DFT results

Compound	Space group	Theory	Remark	Result
Sr2PtLi	R3m	r2SCAN meta-GGA	-	conventional cell volume (hexagonal axes, 12 atoms) 393.2 Å³
In$_{3}$Pb	Cmmm, No. 65	PET-OMAD-S (machine-learned potential)	doubtful	unit cell volume (8 atoms) 214.4 Å³
Th$_{2}$CoN$_{3}$	Immm, No. 71	DFT-LDA	-	unit-cell volume (Z = 2) 161.2 Å³; volume per atom 13.44 Å³
Ba$_{5}$In$_{2}$Se$_{8}$	Cmcm, No. 63	r²SCAN+rVV10	-	unit cell volume (Z = 4) 2047 Å³; volume per atom 34.11 Å³